Computed values

We ran r²SCAN on Sc6Ni7Zn16 (Fm-3m) (remark: metallic, and in good metals electrons carry most of the heat) and found that its K/G is 2.38, its longitudinal sound velocity is 5.20 km/s, its transverse speed of sound is 2.70 km/s, its Debye sound velocity vD is 3.02 km/s, its θ_Debye is 369 K and its minimum lattice thermal conductivity κ_min is 0.99 W/m·K.

We ran r²SCAN on orthorhombic AuNb₆Ta₅ (Immm, orthorhombic) (remark: metallic, and in good metals electrons carry most of the heat) and found that its K/G is 4.01, its longitudinal sound velocity is 4.44 km/s, its transverse speed of sound is 1.92 km/s, its Debye sound velocity vD is 2.17 km/s, its θ_Debye is 247 K and its minimum lattice thermal conductivity κ_min is 0.67 W/m·K.